Nb5Zn in Cmmm by r2SCAN+rVV10 -> volume of the conventional unit cell (12 atoms) 206.5 Å³
Ti2NbNi3Cu3Al3 in Imm2 by vdW-DF-cx -> unit-cell volume (24 atoms) 312.7 Å³
Ge1 Si2 in C2/m, No. 12 by PBE -> cell volume V (Z = 4) 256.9 Å³, volume per atom 21.41 Å³
Ge6 Ta1 V2 in C222, No. 21 by r2SCAN -> cell volume 270.2 Å³, number of atoms in the cell 18
Li3NbS4 in P-43m by r2SCAN -> cell volume V 223.4 Å³, number of formula units Z 1, volume per atom 27.92 Å³
Ni4Ru5Cu in P4/mmm by r2SCAN -> unit cell volume 121.8 Å³, number of atoms in the cell 10
Ge1 Mo1 Si1 in C2/m, No. 12 by MACE-MPA-0 (machine-learned potential) -> volume of the unit cell (12 atoms) 173.9 Å³
Fe4 Ir3 Rh1 in Pmmm, No. 47 by r2SCAN -> unit cell volume 106.6 Å³, number of atoms in the cell 8
YbB2S4 in I422 by r2SCAN+rVV10 -> cell volume V 240.7 Å³, number of atoms in the cell 14, volume per atom 17.19 Å³
Au1 Cu6 Ge1 in P-6m2, No. 187 by r2SCAN -> unit cell volume 101.9 Å³, number of formula units Z 1
B1 In2 La1 Rh2 in P4/mmm, No. 123 by PET-OMat-S (machine-learned potential) -> unit-cell volume (6 atoms) 115.3 Å³, volume per atom 19.21 Å³
Hf2 Ni9 Sc1 in R-3m, No. 166 by PBEsol -> cell volume V (hexagonal axes, Z = 3) 445.0 Å³
Ag1 Cr2 O6 Y1 in Pmn21, No. 31 by PBE+U -> cell volume (Z = 2) 223.6 Å³
ZnSnAs2 in P-4m2 by optB88-vdW -> conventional cell volume (4 atoms) 107.0 Å³, volume per atom 26.76 Å³
Br3 Cs2 I3 S1 in R3m, No. 160 by PET-MAD-S 1.6 (machine-learned potential) -> unit cell volume (hexagonal axes, 27 atoms) 1044 Å³, volume per atom 38.66 Å³
Ca2AuN in R3m by r2SCAN -> cell volume (hexagonal axes) 242.7 Å³, number of formula units Z 3